First-principles data

ScCa2TaO6 (Pmm2) was studied in GGA-PBE, where its cell volume equals 135.4 Å³ and its number of formula units Z equals 1.